DFT results

Formula; Symmetry; Method; Result
Ge3O10Rh2; C2/m; r2SCAN meta-GGA; "cell volume 301.8 Å³; number of formula units Z 2; volume per atom 10.06 Å³"
Al3Hf2Ru; P6_3/mmc; AM05; unit cell volume (12 atoms) 197.2 Å³
Cs2F4Mg; I4/mmm; r2SCAN meta-GGA; "unit cell volume 257.5 Å³; number of formula units Z 2"
beta-copper(I) tetraiodomercurate(II); I-42m; MACE-MPA-0+D3(BJ) (machine-learned potential); "unit cell volume (Z = 2) 450.1 Å³; volume per atom 32.15 Å³"